triclinic C$_{13}$H$_{11}$NS$_2$ (space group P$\bar{1}$, #2) by r2SCAN+rVV10 => m* of holes at 8° from the c-axis 1.2 m₀, hole effective mass at 3 degrees from the crystallographic a direction 5.7 m₀, hole mass 3° off the (010) normal 22 m₀
monoclinic Cl$_7$SV$_3$ (space group Cm, #8) by r2SCAN+U+rVV10 => hole effective mass at 4 degrees from the crystallographic a direction 4.1 m₀, hole effective mass along b 9.6 m₀
K2NaCrO4 (space group I-4) by r2SCAN+U => m* of holes parallel to the (001) plane 16 m₀, m$_h$* along c 15 m₀
Al2TeSe4 (space group I4/m) by r2SCAN+rVV10 => m* of holes parallel to the (001) plane 1.1 m₀, m$_h$* along c 0.82 m₀